Calculated properties

La2O2(CO3) in C2/c was studied in r²SCAN shifted to the HSE06 gap, where its refractive index at 589 nm (along a) equals 1.88, its refractive index at 589 nm (along b) equals 1.88 and its refractive index at 589 nm (perpendicular to the ab plane) equals 1.92.